At the r2SCAN+rVV10 level, a (103) slab of tetragonal PbYBiZrO₆ [P4bm, #100] (remark: perhaps lowered by a distortion) shows a surface energy of 0.95 J/m².
At the r2SCAN+U level, the (100) surface of Fe2TiO5 [Cmcm] (ending in Fe2TiO5 over Fe2TiO5) shows a surface energy of 1.04 J/m².
At the r2SCAN level, the (201) surface of Zr2Ni2Sn [P4/mbm] (ending in Ni over Zr) shows a surface energy of 1.65 J/m².
At the r2SCAN level, a (001) slab of orthorhombic HfSn₂S₄ [Pnma, #62] shows a surface energy of 0.17 J/m².
At the r2SCAN level, a (170) slab of orthorhombic Nb₂B₃ [Cmcm, #63] shows a surface energy of 2.67 J/m².
At the HSE06 level, the (11-20) surface of Ta2W2Mo [R-3m] (9.0 Å film) (remark: doubtful: it includes the strain energy of another functional's geometry) shows a surface energy of 3.18 J/m².
According to r2SCAN, the (11-20) surface of Cu3VTe3Se [R3m] (ending in half a plane of Cu2Te2 over CuVTeSe) has a surface energy of 0.59 J/m².
At the r2SCAN level, a (201̄) slab of monoclinic BaLa₄Si₃O₁₃ [P2₁/m, #11] shows a surface energy of 1.07 J/m².
According to r2SCAN, a (110) slab of orthorhombic V₃AsN [Cmcm, #63] (11.7 Å thick film) (remark: doubtful: the cells may differ in a second way, such as a distortion that only some of them made, so their differences needn't come from the stated change) has a surface energy of 1.84 J/m².
According to r2SCAN, a (021) slab of orthorhombic LiYB₄ [Cmmm, #65] has a surface energy of 1.50 J/m².
At the r2SCAN level, the (20-1) surface of V8NH2 [C2/m] shows a surface energy of 2.72 J/m².
At the r2SCAN level, a (111) slab of cubic La₄S₃ [I4̄3d, #220] shows a surface energy of 0.96 J/m².
According to r2SCAN, a (110) slab of tetragonal BaY₄In₅ [P4/mmm, #123] (10.7 Å thick film) has a surface energy of 0.79 J/m².
At the MACE-MPA-0 (machine-learned potential) level, the (11-20) surface of NaTbSe2 [R-3m] (8.2 Å film) shows a surface energy of 0.65 J/m².
At the r2SCAN level, a (110) slab of cubic SrPtSi [P2₁3, #198] (terminated by Sr over SrPtSi) shows a surface energy of 1.18 J/m².
At the r2SCAN level, a (100) slab of orthorhombic MgFeGe₂ [Pbam, #55] shows a surface energy of 0.75 J/m².